At the r2SCAN meta-GGA level, VHf5Si4 [P4/m, no. 83] shows a theoretical electronic band gap of 0.00 eV.
At the HSE06 hybrid DFT level, FrMg4Sb3 [P4/mmm] shows a theoretical electronic band gap of 1.42 eV.
At the HSE06 hybrid DFT level, SrBiAsO6 [P312] (-2.4% biaxial strain in the (0001) plane) shows a theoretical electronic band gap of 3.87 eV.
According to HSE12, Zn3HgSTe3 [P3m1, no. 156] has a theoretical electronic band gap of 0.80 eV.
At the HSE06 hybrid DFT level, Mg2WMoN4 [P-6m2] shows a theoretical electronic band gap of 1.04 eV.
According to r²SCAN+rVV10, ZnSb2 [P21/c] has a theoretical electronic band gap of 0.54 eV.
According to HSE06 hybrid DFT, IrTl2Na2O6 [C2/m, no. 12] has a theoretical electronic band gap of 0.00 eV.
According to HSE06 hybrid DFT, ScYAs2 [R-3m, no. 166] has a theoretical electronic band gap of 0.00 eV.